Computed values

With N12, we obtain for MnCoAl in P4/nmm a cell volume (6 atoms) of 67.14 Å³ and a volume per atom of 11.19 Å³.
With r²SCAN, we obtain for Er$_{2}$Fe$_{14}$Co$_{3}$ in R$\bar{3}$m a cell volume (hexagonal axes, Z = 3) of 766.1 Å³.
Calculations on Mg$_{2}$Pd$_{6}$Pt in P4$_{2}$/mnm with r²SCAN yield a cell volume V (18 atoms) of 273.2 Å³.
Calculations on In$_{4}$AlP$_{4}$As in Imm2 with GFN1-xTB (tight binding) yield a unit-cell volume of 510.8 Å³ and a number of formula units Z of 2.
With r²SCAN, we obtain for Np2Rh2In in P4/mbm a volume of the conventional unit cell of 214.2 Å³ and a number of formula units Z of 2.
Calculations on Cs$_{2}$PbCl$_{2}$Br$_{2}$ in I4/mmm with HSE06 yield a volume of the unit cell (Z = 2) of 590.8 Å³.
With AM05, we obtain for Co$_{3}$PtSi$_{8}$ in Pm$\bar{3}$m a volume of the unit cell (Z = 1) of 158.3 Å³ and a volume per atom of 13.19 Å³.
Calculations on TiTaOs$_{2}$ in Cmmm with PBE yield a cell volume (Z = 8) of 496.3 Å³ and a volume per atom of 15.51 Å³.
Calculations on TiW$_{2}$O$_{8}$ in P$\bar{3}$m1 with MACE-MPA-0+D3(BJ) (machine-learned potential) yield a conventional cell volume (11 atoms) of 180.1 Å³.
Calculations on (S$_{2}$N$_{2}$)(SF$_{2}$)$_{2}$ in C2/m with r2SCAN+D4 yield a cell volume of 400.6 Å³ and a number of atoms in the cell of 20.
Calculations on Ti2Ru4PtAl3 in R3m with r²SCAN yield a volume of the unit cell (hexagonal axes) of 416.2 Å³, a number of formula units Z of 3 and a volume per atom of 13.87 Å³.
With r2SCAN+D3(BJ), we obtain for Nb2TiSe6 in C2/m a unit cell volume (18 atoms) of 392.7 Å³.